Computed values

PBE predicts that TlAsSe2 (P2_1/c, #14) has a cell volume of 1944 Å³ and a number of atoms in the cell of 64.

r2SCAN gives intermetallic La5Ni2Sn (I4/mcm, #140) a cell volume of 909.8 Å³ and a number of formula units Z of 4.

HISS predicts that Cd5SSeTe3 (R3m, #160) has a cell volume (hexagonal axes) of 942.7 Å³, a number of formula units Z of 3 and a volume per atom of 31.42 Å³.

r2SCAN gives Li2Mg2GeO5 (Cmc2_1, #36) a cell volume (Z = 4) of 442.8 Å³ and a volume per atom of 11.07 Å³.

SevenNet-l3i5 (machine-learned potential) predicts that intermetallic Zr2Fe2Ga (C2/m, #12) has a cell volume (Z = 2) of 161.0 Å³ and a volume per atom of 16.10 Å³.

r2SCAN+rVV10 predicts that C12H14Cu3I3N4S (P-1) has a cell volume (74 atoms) of 944.2 Å³ and a volume per atom of 12.76 Å³.

PBEsol predicts that intermetallic Mg3Y6Al2In (Immm, #71) has a cell volume (24 atoms) of 590.9 Å³.

PBEsol predicts that In3Al3Sb2PAs3 (P31m) has a cell volume of 322.9 Å³ and a number of formula units Z of 1.

r2SCAN+rVV10 gives PdSc2Te2 (palladium scandium telluride) (P-3m1, #164) a cell volume (Z = 1) of 137.3 Å³.

r2SCAN+U predicts that Ga3CrO6 (gallium chromium oxide) (P-4m2, #115) has a cell volume (40 atoms) of 420.0 Å³.

r2SCAN+rVV10 gives La3PbO (lanthanum lead oxide) (Pm-3m, #221) a cell volume (5 atoms) of 129.3 Å³.

MACE-MPA-0 (machine-learned potential) predicts that ScInGaN3 (scandium indium gallium nitride) (P3m1, #156) has a cell volume of 68.08 Å³ and a number of formula units Z of 1.

r2SCAN+SOC gives TaVAl (Imma) a cell volume (Z = 4) of 184.3 Å³ and a volume per atom of 15.36 Å³.

PET-MAD-S 1.6 (machine-learned potential) gives Zr2MoN (zirconium molybdenum nitride) (Immm, #71) a cell volume of 131.4 Å³, a number of formula units Z of 2 and a volume per atom of 16.42 Å³.

r2SCAN+D3 gives Na2SO3 (P-3, #147) a cell volume (Z = 2) of 151.9 Å³ and a volume per atom of 12.66 Å³.

rev-vdW-DF2 gives intermetallic WNi3 (Pm-3n, #223) a cell volume (Z = 2) of 95.41 Å³.

PBEsol predicts that BaHfP2 (barium hafnium phosphide) (R-3m, #166) has a cell volume (hexagonal axes) of 282.3 Å³, a number of atoms in the cell of 12 and a volume per atom of 23.52 Å³.

PBEsol gives CaLaSe2 (P4/mmm) a cell volume (4 atoms) of 105.9 Å³ and a volume per atom of 26.47 Å³.

PBEsol predicts that intermetallic SrYAl4 (I-4m2, #119) has a cell volume of 289.2 Å³ and a number of atoms in the cell of 12.

PBE gives SrPbS2O8 (Pmc21) a cell volume (24 atoms) of 327.8 Å³.

PBEsol gives NbCo3NiAg (R3m) a cell volume (hexagonal axes, Z = 3) of 219.9 Å³ and a volume per atom of 12.22 Å³.

r2SCAN+rVV10 gives Cs2GeTeSe2 (C2/m, #12) a cell volume of 939.4 Å³ and a number of atoms in the cell of 24.

r2SCAN+D4 predicts that LaZn3Bi2Sb (R3m) has a cell volume (hexagonal axes, 21 atoms) of 594.5 Å³.

PET-MAD-S 1.6 (machine-learned potential) gives HfZrTiN2 (hafnium zirconium titanium nitride) (Cm, #8) a cell volume of 265.8 Å³ and a number of atoms in the cell of 20.

vdW-DF2 gives CaZn3Se4 (calcium zinc selenide) (Pm, #6) a cell volume (Z = 1) of 227.5 Å³.

PBEsol gives intermetallic NbNi3 (Pm-3m, #221) a cell volume of 48.04 Å³, a number of formula units Z of 1 and a volume per atom of 12.01 Å³.

PBE gives HfSi5Ge6 (C2) a cell volume of 561.9 Å³ and a number of atoms in the cell of 24.

MACE-MPA-0 (machine-learned potential) predicts that Ag2In2SnSb (P-4m2) has a cell volume of 157.5 Å³, a number of formula units Z of 1 and a volume per atom of 26.24 Å³.

r2SCAN+U gives Ba2VWO6 (barium vanadium tungsten oxide) (R-3m, #166) a cell volume (hexagonal axes, Z = 6) of 831.6 Å³.

r2SCAN+rVV10 predicts that InGaP2S8 (P222, #16) has a cell volume of 323.5 Å³ and a number of formula units Z of 1.

r2SCAN+rVV10 predicts that LiAlSi2P4 (I-4, #82) has a cell volume of 304.0 Å³, a number of formula units Z of 2 and a volume per atom of 19.00 Å³.

PBE gives Cs2AgSbCl6 double perovskite (Fm-3m, #225) a cell volume (Z = 4) of 1271 Å³.